First-principles data

scheelite-type BaO4W, starting from the C2/c structure | DFT-PBEsol (remark: doubtful: a label or description may not fit the structure that was computed) | C33 83.04 GPa | C44 26.76 GPa | structural energy difference relative to the I41/a form 0.000 meV/atom